DFT results

* In$_{5}$Mn$_{7}$Ta$_{8}$ (P4/mmm), double counting: fixed, bands: pbesol, kelvin: 600: PBEsol+DMFT at 600 K with a fixed double counting, paramagnetic gap in the paramagnetic DMFT spectral function 0.0 eV, correlation-induced mass enhancement calculated with DMFT 1.11, DMFT Sommerfeld coefficient C$_{el}$/T per formula unit 22.8 mJ/(mol K²), local magnetic moment at long times in dynamical mean-field theory 0.11 μB, largest instantaneous local magnetic moment along one axis from DMFT 1.76 μB
* L10-ordered GaMn: PBEsol+DMFT at 600 K with a fixed double counting, paramagnetic gap in the paramagnetic DMFT spectral function 0.0 eV, largest instantaneous local magnetic moment along one axis from DMFT 3.22 μB, maximum single-axis long-lived local moment of the paramagnetic phase from DMFT 2.90 μB
* Co$_{3}$Si (Fm-3m), double counting: fixed, bands: pbesol, kelvin: 600: PBEsol+DMFT at 600 K with a fixed double counting, paramagnetic gap in the paramagnetic DMFT spectral function 0.0 eV, maximum single-axis long-lived local moment of the paramagnetic phase from DMFT 1.60 μB, largest instantaneous local magnetic moment along one axis from DMFT 1.85 μB; vs experiment: Co3Si (phase not stated): band gap = 0 eV (metallic, no gap)
* Al$_{4}$FeGa$_{2}$La (P4/mmm), double counting: fixed, bands: r2scan, kelvin: 600: r²SCAN+DMFT at 600 K with a fixed double counting, paramagnetic gap in the paramagnetic DMFT spectral function 0.0 eV, maximum single-axis long-lived local moment of the paramagnetic phase from DMFT 0.63 μB, largest instantaneous local magnetic moment along one axis from DMFT 1.67 μB